Within DFT-r2SCAN, Ti₂VB₃ (space group Cmcm) is found to have a net spin moment of 0.00 Bohr magnetons per atom.
C₃₄H₃₂N₄O₈Zn₂ (space group P-1) was studied in r²SCAN+rVV10, where its average Bader volume of N equals 12.6 Å^3, its average Bader volume of H equals 6.5 Å^3, its average Bader volume of Zn equals 9.4 Å^3, its average Bader volume of C equals 9.1 Å^3 and its average Bader volume of O equals 15.9 Å^3.
a-Si₀.₆₁₁C₀.₀₈₄N₀.₃₀₅:H (5 at.% H, density 2.353 g/cm³) was studied in r²SCAN+rVV10 (remark: a learned potential made the glass), where its κ_min (Cahill-Pohl, 300 K) equals 1.3 W/m·K, its Cahill–Pohl κ_min(T → ∞) equals 1.6 W/m·K, its v_L equals 8.01 km s⁻¹ and its transverse speed of sound equals 4.89 km s⁻¹.
BaMnP₂S₈ (space group P-3) was studied in r²SCAN shifted to the HSE06 gap, where its calculated blueshift of the absorption onset from the bandgap equals 0.30 eV, its photon energy hν at the 10 per micron onset of direct absorption equals 1.15 eV, its 589 nm absorption coefficient due to k-conserving transitions equals 29 per μm and its photovoltaic efficiency limit of a 0.5 μm film from direct optical transitions equals 16.5 %.
TlBaVSe4 (space group P21/m) was studied in r²SCAN+rVV10, where its electric field gradient V_zz at V equals -1.36 ×10²¹ V/m², its (V_xx − V_yy)/V_zz at the V site equals 0.20, its absolute value of the nuclear quadrupole coupling constant of vanadium equals 1.71 MHz and its highest ν_NQR(V) equals 0.365 MHz.
bismuth(III) phosphate (100) (space group Cmcm) (d_slab = 3.5 Å) was studied in DFT-PBEsol, where its surface electron affinity equals 4.09 eV.
TiNiAl (space group P6₃/mmc) was studied in DFT-PBEsol, where its mean density of states in a window of roughly ±0.2 eV centred on E_F equals 0.734 states/eV per atom.
Co₃V(PO₄)₄ (space group Pm) was studied in r²SCAN+U, where its net spin moment equals 0.08 Bohr magnetons per atom.
Within r²SCAN+U+rVV10, LiMo₂O₄ (space group Imma) is found to have a bulk modulus K of 92 GPa.
Within r²SCAN+rVV10 shifted to the HSE06 gap, RbLaZnSe₃ (space group Cmcm) is found to have a photon energy hν at the 1 per micron onset of direct absorption of 3.19 eV, a calculated blueshift of the absorption onset from the bandgap of 0.18 eV, a photon energy hν at the 10 per micron onset of direct absorption of 3.75 eV, a 589 nm absorption coefficient due to k-conserving transitions of 0.00 per μm and a photovoltaic efficiency limit of a 0.5 μm film from direct optical transitions of 3.0 %.
Within DFT-r2SCAN, CuScSnSe2S (space group Cmcm) (remark: has imaginary modes) is found to have an ε_inf of 13.3, a refractive index of 3.64, a birefringence of 0.078, an optical reflectivity at photon energies below E_g of 0.324, an electronic dipole polarizability of 24.0 Å³ per formula unit and a largest ω_LO among the polar modes of 294 1/cm.
ErAl (space group Pbcm) was studied in DFT-r2SCAN (remark: metallic, and in good metals electrons carry most of the heat), where its bulk modulus divided by modulus of rigidity equals 1.44, its longitudinal wave speed c_L equals 4.38 km s⁻¹, its sound velocity v_T (shear mode) equals 2.63 km s⁻¹, its average speed of sound equals 2.91 km s⁻¹, its Debye temperature T_D equals 307 K and its κ_L,min equals 0.67 W/m·K.
YZr4O9 (space group P1) was studied in DFT-r2SCAN, where its ΔE_f equals -3.64 eV atom⁻¹.
Within r²SCAN+U, Bi₂NiO₆ (space group P4₂/mnm) (T = 600 K) is found to have a phonon frequency below which 50% of the heat is carried of 63 1/cm and a phonon frequency below which 90% of the heat is carried of 160 1/cm.
Lu₂GeI₂ (space group R-3m) was studied in r²SCAN+D4, where its volumetric mass density equals 7.21 g/cm³ and its decomposition energy (negative if stable) equals -61 meV/atom.
Within DFT-r2SCAN, ordered Hf₁.₅Zr₀.₅Ge (space group Fmm2) is found to have a DOS at E_F of 0.42 per eV per atom.
La₆Mg₂₃N (space group Fm-3m) was studied in DFT-r2SCAN, where its volume per atom equals 25.4 Å^3/atom.
Within DFT-r2SCAN, layered perovskite potassium tetrafluorozincate is found to have a phonon cutoff frequency of 514 1/cm, a frequency of the highest longitudinal optical (LO) mode at the Γ point of 479 1/cm, a mean phonon frequency of 202 1/cm, a Debye temperature θ_D from the average phonon frequency of 387 K, a maximum phonon gap width Δω_max of 0 1/cm and an energy of zero-point lattice vibrations of 37.6 meV/atom.
The 119Sn Mössbauer spectrum of Ag₃Sc₂SnSe₆ (space group C2/m) was studied in DFT-r2SCAN, where its isomer shift at Sn nuclei (CaSnO₃ or SnO₂ standard) equals 2.86 mm/s, its Sn Mössbauer ΔE_Q equals 0.03 mm/s, its electric field gradient V_zz at Sn equals -0.35 ×10²¹ V/m² and its (V_xx − V_yy)/V_zz at the Sn site equals 0.82.
Within DFT-HSE06, interstitial Al in GaAl2N3 (space group Cm) (remark: further charges may be stable) is found to have an E(+/-) - E_VBM of 4.34 eV and an E_CBM - E(+/-) of 0.35 eV.
Within DFT-r2SCAN, Ni₁₂AgSb₃ (space group P4/mmm) is found to have a volume per atom of 12.5 Å^3/atom.
Within r²SCAN+U, Cu₂NiV₃(PO₄)₆ (space group P1) is found to have an electron occupation of the 3p subshell per phosphorus atom of 1.0, a centre of gravity of the occupied P 3p states with respect to the top of the valence band of -6.19 eV, an electron occupation of the 2p subshell per oxygen atom of 5.0 and a centre of gravity of the occupied O 2p states with respect to the top of the valence band of -4.03 eV.
MgTi2Zn (space group P4mm) was studied in DFT-PBEsol, where its product of resistivity and electron mean free path, averaged over directions equals 11.75 10⁻¹⁶ Ω m², its in-plane ρλ product equals 11.03 10⁻¹⁶ Ω m², its Poisson's ratio (Hill) equals 0.318, its longitudinal wave velocity of the polycrystalline aggregate equals 5.240 km s⁻¹, its transverse wave speed c_T in a polycrystalline solid equals 2.706 km s⁻¹ and its Debye temperature Θ_D from the average sound velocity equals 351.9 K.
In2GaBSb2P2 (space group Pmm2) was studied in DFT-r2SCAN, where its volume per atom equals 24.4 Å^3/atom.
Within DFT-r2SCAN, Sc4SnC2Bi (space group P-6m2) is found to have an ε_1 at 633 nm of 0.06 and an imaginary part of the dielectric function at 633 nm of 19.
Rh₃Pt₆Zn₂Cd (space group C2/m) was studied in r²SCAN+rVV10+SOC, where its ΔE_f equals -0.27 eV atom⁻¹.
ZrTi2Ni9 (space group R-3m) was studied in DFT-r2SCAN, where its elastic compliance sum S11 + S12 at 0 K equals 2.58 1/TPa, its s13(0 K) equals -0.87 1/TPa and its s33(0 K) equals 3.35 1/TPa.
Within r²SCAN+rVV10, a-Hf-Ta-O (cation ratio Hf:Ta = 62:38) (remark: a learned potential made the glass) is found to have a phonon heat capacity C_v(100 K) in the harmonic approximation of 0.119 J/(g K), a phonon heat capacity C_v(150 K) in the harmonic approximation of 0.175 J/(g K), a phonon heat capacity C_v(200 K) in the harmonic approximation of 0.219 J/(g K), a phonon heat capacity C_v(250 K) in the harmonic approximation of 0.252 J/(g K), a phonon heat capacity C_v(300 K) in the harmonic approximation of 0.277 J/(g K) and a phonon heat capacity C_v(400 K) in the harmonic approximation of 0.310 J/(g K).
Within r²SCAN+rVV10, Na₂C₆O₄Br₂·4H₂O (space group P-1) is found to have a single-crystal elastic constant C45 of 0.3 GPa, a single-crystal elastic constant C46 of -1.6 GPa and a single-crystal elastic constant C56 of -0.3 GPa.
Pd3AgZn12 (space group P4/mmm) was studied in DFT-r2SCAN, where its volume per atom equals 14.1 Å^3/atom.
the GaAs (111)B/TeO₂ (100) interface was studied in r²SCAN+rVV10 with HSE06 band edges, where its VBO (GaAs − TeO₂) equals 2.51 eV and its CBO (GaAs − TeO₂) equals -0.306 eV.
Sc₂Zr₃Zn₃ (space group Immm) was studied in DFT-r2SCAN, where its volumetric mass density equals 5.91 g/cm³.